With PET-OMAD-S (machine-learned potential), we obtain for ordered Na$_{0.25}$Li$_{0.75}$F (Pm$\bar{3}$m, no. 221) an enthalpy of mixing ΔH$_{mix}$ from the Fm$\bar{3}$m end members LiF and NaF of 76.15 meV per atom.
With PBE+D4, we obtain for Na3LiF4 (Pm-3m) (remark: doubtful: it includes the strain energy of another functional's geometry) an enthalpy of mixing ΔH$_{mix}$ from the Fm$\bar{3}$m end members LiF and NaF of 52.84 meV per atom.